Calculations on MgZn5Se6 (P-62m) with SevenNet-0 (machine-learned potential) (remark: doubtful: it relaxed to a cell whose proportions differ from the given one's by over 8%) yield a formation energy of -0.67 eV per atom. Calculations on Na2TeBr6 (R-3) (evaluated at temperature T = 300 K) with r2SCAN+rVV10 yield a lattice thermal conductivity of 0.69 W/(m K), an isotopically pure lattice thermal conductivity of 0.69 W/(m K), a lattice thermal conductivity in 100 nm grains of 0.61 W/(m K), a lattice thermal diffusivity of 0.52 mm²/s, an isochoric heat capacity of 1.32 MJ/(m³ K) and a heat capacity weighted anharmonic linewidth percent of frequency of 5.3. Calculations on 1L HfS2 contacted by Y (0001) with r2SCAN+rVV10 (remark: the sheet didn't stay whole) yield a unrelaxed work of separation of 2.84 J/m², a spacing of 1.72 Å, a work function of the contact of 3.37 eV and a change of vacuum level on adding the sheet of 1.82 eV. Calculations on Pt5Tl (Cmmm) with r²SCAN yield a lowest optical phonon at the zone centre (negative if imaginary) of 67.83 cm⁻¹. With r2SCAN+U, we obtain for β-Co2SiO4 an elastic constant (C11) of 330 GPa, an elastic constant (C12) of 130 GPa, an elastic constant (C13) of 136 GPa, an elastic constant (C22) of 338 GPa, an elastic constant (C23) of 126 GPa and an elastic constant (C33) of 273 GPa. Calculations on F on Se's site in rock-salt CaSe (Fm-3m) with r2SCAN+rVV10 with HSE06 band edges yield a unpaired electrons (charge +1) of 0.00 and a unpaired electrons (charge 0) of 1. With r2SCAN+rVV10, we obtain for TlAgICl (P3m1) an energy above hull of 62 meV/atom, a cohesive energy of 2.75 eV/atom, a density of 5.74 g/cm³ and a formation energy with spin-orbit coupling of -0.630 eV/atom. Calculations on Ga2(SeO4)3 (R-3) with r²SCAN yield an electron density of states mass of 0.52 m_e, an effective density of conduction states at 300 K of 9.4e+18 per cm³, a distance to the next conduction band of 1.72 eV, a hole mass of 11 m_e, a hole density of states mass of 16 m_e and an effective density of valence states at 300 K of 1.6e+21 per cm³. Calculations on MgTa2Pt9 (P4/mmm) with r²SCAN yield an absorption of a small sphere in water (400 to 700 nm) of 6.8 μm²/μm³ and an absorption of a small sphere in water (700 to 1350 nm) of 2.4 μm²/μm³. Calculations on Hf2NiAs (P21/m) with r²SCAN yield a formation energy of -0.86 eV per atom. Calculations on Li3Y2NpS6 (C2/m) with r²SCAN yield a net magnetic moment of 0.00 μB per atom. Calculations on Ti3Ir2Pt (P4/mmm) with GGA-PBEsol yield a lowest optical phonon at the zone centre (negative if imaginary) of 65.65 cm⁻¹. Calculations on V3Cr3Sb2 (R32) (at 20 GPa) with PBEsol+DMFT yield a computed band gap of 0.00 eV. Calculations on Rb4MgU3O12 (Im-3m) with r2SCAN shifted to the HSE06 gap with spin–orbit coupling yield a refractive index at long wavelengths of 2.01, an electronic permittivity of 4.03, a refractive index at 589 nm of 2.07, a Abbe number of 22, an onset of direct absorption at 1 per μm of 3.49 eV and a computed onset above band gap of 0.12 eV. With r²SCAN, we obtain for Sc3CuPt (P2/m) (1 + 1 superlattice) a density of states within about 0.4 eV of the Fermi level of 0.758 states/eV per atom. With r²SCAN, we obtain for Ba2AuIn3 (Cm) a shear modulus of 17.1 GPa, a Young's modulus of 44.4 GPa, a Poisson ratio of 0.30, a density of 7.26 g/cm³, a hydrostatic bulk modulus of 35.9 GPa and a universal anisotropy index of 0.78. With HSE, we obtain for CsAsCl2F2 (Cmcm) a computed band gap of 5.47 eV. Calculations on a Ru (0001) coating on TaN-terminated tungsten carbide-structured TaN (10−11) with r2SCAN+rVV10 yield a work of separation of 4.10 J/m², a work of adhesion (at most twice the metal's surface energy) of 4.10 J/m², a contact angle of 75 degrees and a spacing of 2.07 Å. With r²SCAN, we obtain for MgSn(PO4)2 (C2/m) (evaluated at temperature T = 300 K) a cubic forces at classical thermal displacements percent of harmonic of 13, a four phonon percent of heat carrying phonons scattering of 6 and a tunnelling percent of conductivity of 3. Calculations on the SrTiSi3O9 (0001) surface (P-6c2) (outermost layer a half-occupied layer of SrTi, subsurface 3 O) with r²SCAN yield a surface energy of 1.83 J/m². With r²SCAN, we obtain for Y4RuAl12 (Im-3m) (remark: metallic, and in good metals electrons carry most of the heat) a bulk over shear modulus of 1.52, a longitudinal sound speed of 6.45 km/s, a transverse sound speed of 3.82 km/s, a mean sound speed of 4.23 km/s, a Debye temperature of 474 K and a minimum lattice thermal conductivity of 1.1 W/(m K). With r²SCAN, we obtain for Zr4RhCu3 (R-3m) a states at the Fermi level of 0.84 per eV per atom. With HSE06 with spin–orbit coupling, we obtain for electrons in the conduction band of C8H8BF2LiN2O4 (P21/m) (remark: The electrons are so heavy that they may hop rather than move in bands, which the calculation assumes) a Seebeck coefficient at 300 K (doping 1e+18 per cm³) of -756 μV/K, a Seebeck coefficient at 300 K (doping 1e+19 per cm³) of -558 μV/K, a Seebeck coefficient at 300 K (doping 1e+20 per cm³) of -358 μV/K and a Seebeck coefficient at 300 K (doping 1e+21 per cm³) of -151 μV/K. With HSE06 with spin–orbit coupling, we obtain for p-type transport in SeS (P1) a Seebeck coefficient at 300 K (doping 1e+18 per cm³) of 555 μV/K, a Seebeck coefficient at 300 K (doping 1e+19 per cm³) of 358 μV/K, a Seebeck coefficient at 300 K (doping 1e+20 per cm³) of 172 μV/K and a Seebeck coefficient at 300 K (doping 1e+21 per cm³) of 57 μV/K.